Task: estimate the GGA-PBEsol result for Ta5Fe (space group Cmmm).
Answer: net moment per formula unit 0.15 μB

Q: What does GGA-PBE give for TlAuPSe3 (space group C2/m, monoclinic)?
A: The total magnetic moment is 0.00 μB per formula unit.

Task: estimate the r²SCAN result for Sr2Ca2MnTiGe2O12 (space group P1, triclinic).
Answer: net moment per formula unit 0.00 μB

Q: What does HSE06 give for lead metaniobate (PbNb2O6) (space group Pbcn, orthorhombic)?
A: The net magnetic moment is 0.00 μB per formula unit.

Q: What does r²SCAN give for tetragonal dimolybdenum boride?
A: The net moment is 0.00 μB per formula unit.

Task: estimate the r²SCAN result for Nb3Rh7 (space group C2/m, monoclinic).
Answer: magnetic moment per formula unit 0.00 μB

Q: What does r²SCAN give for ScZrNiC3 (space group P4/nmm)?
A: The net moment is 0.00 μB/formula unit.

Task: estimate the r²SCAN result for bismuth indate (BiInO3) (space group Pnma, orthorhombic).
Answer: magnetic moment 0.00 μB/formula unit

Q: What does r2SCAN+U give for titanium(III) chloride (TiCl3) (space group C2/c, monoclinic)?
A: The magnetic moment is 1.0 μB per formula unit.

Task: estimate the r2SCAN+rVV10 result for Li2MgAs2 (space group P63mc, hexagonal).
Answer: net magnetic moment 0.00 μB/formula unit

Q: What does r²SCAN give for Y7Ta3O18 (space group P-1, triclinic)?
A: The total magnetic moment is 0.00 μB/formula unit.

Task: estimate the r²SCAN result for Mo2CuAl5 (space group P-4m2, tetragonal).
Answer: total spin moment 0.00 μB per formula unit

Q: What does HSE06 give for MgCdS2 (space group R-3m, rhombohedral)?
A: The total magnetic moment is 0.00 μB/formula unit.

Q: What does HSE06 give for SrZnSbH (space group P3m1, trigonal)?
A: The magnetic moment per formula unit is 0.00 μB.

Q: What does r²SCAN give for CsMoBr4 (space group R3m, rhombohedral)?
A: The total magnetic moment is 0.00 μB/formula unit.

Task: estimate the HISS result for FeRhPt4 (space group Amm2, orthorhombic) (remark: another spin order may be lower).
Answer: net magnetic moment 6.92 μB per formula unit